First-principles data

When I (elemental iodine) [Pnma] is calculated with r2SCAN+rVV10, the conventional cell volume (16 atoms) is 658.9 Å³. We ran r²SCAN on Mn2FePb3 intermetallic [Cmmm] (remark: doubtful) and found that its cell volume V (Z = 2) is 267.3 Å³ and its volume per atom is 22.27 Å³. When TiPt2Si6 [P-3m1] is calculated with r²SCAN, the unit cell volume is 144.8 Å³ and the number of formula units Z is 1. We ran optB88-vdW on KH2N [P21/m] and found that its conventional cell volume is 104.5 Å³, its number of formula units Z is 2 and its volume per atom is 13.07 Å³. When magnesium gallium germanide (MgGa2Ge2) [I4/mmm] is calculated with HSE, the cell volume (10 atoms) is 205.8 Å³. We ran GGA-PBEsol on Fe2YO [Imma] and found that its unit cell volume is 222.2 Å³, its number of atoms in the cell is 16 and its volume per atom is 13.89 Å³. We ran HSE on CuPt2TiO7 [P-1] and found that its conventional cell volume (22 atoms) is 235.4 Å³ and its volume per atom is 10.70 Å³. When gold bismuth chloride (AuBiCl4) [Cmmm] is calculated with r2SCAN+D3(BJ), the cell volume is 342.9 Å³ and the number of formula units Z is 2. We ran r2SCAN+rVV10 on Ag2HgGeSe4 [I-4] and found that its unit cell volume is 418.6 Å³ and its number of atoms in the cell is 16. When massicot (plumbous oxide) is calculated with HSE06+D3, the unit cell volume is 160.6 Å³, the number of formula units Z is 4 and the volume per atom is 20.08 Å³. When SnGePb12 [R3m] is calculated with PET-OMat-S (machine-learned potential), the unit cell volume (hexagonal axes) is 1743 Å³ and the number of formula units Z is 3. We ran GFN1-xTB (tight binding) on indium aluminum phosphide (In3Al2P5) [I-4m2] and found that its unit cell volume is 487.6 Å³ and its number of atoms in the cell is 20.